{"formula": "gadolinium hydroxide", "sg": "R3c", "xc": "r²SCAN+rVV10", "volume of the conventional unit cell (hexagonal axes) [Å³]": 455.7, "number of formula units Z": 6, "volume per atom [Å³]": 10.85}
{"formula": "PbPd₄Si", "sg": "Pmmn", "xc": "PBE", "volume of the conventional unit cell [Å³]": 202.1, "number of formula units Z": 2}
{"formula": "IrCoRuSi₆", "sg": "I4mm", "xc": "PBEsol", "volume of the conventional unit cell (Z = 2) [Å³]": 256.0}
{"formula": "Cu₄NaS₄", "sg": "P3̄m1", "xc": "PBEsol", "volume of the conventional unit cell (9 atoms) [Å³]": 147.0}
{"formula": "FeCs₃O₃", "sg": "P6̄2m", "xc": "r2SCAN", "volume of the conventional unit cell (Z = 1) [Å³]": 177.5, "volume per atom [Å³]": 25.35}
{"formula": "Cu₂SiSeTe₂", "sg": "Cmc2₁", "xc": "HSE06", "volume of the conventional unit cell (Z = 4) [Å³]": 586.5}
{"formula": "thortveitite-type scandium pyrogermanate", "xc": "r2SCAN", "volume of the conventional unit cell [Å³]": 274.3, "number of formula units Z": 2, "volume per atom [Å³]": 12.47}
{"formula": "Al₂MgTe₄", "sg": "R3̄m", "xc": "r²SCAN+rVV10", "volume of the conventional unit cell (hexagonal axes) [Å³]": 647.4, "number of formula units Z": 3, "volume per atom [Å³]": 30.83}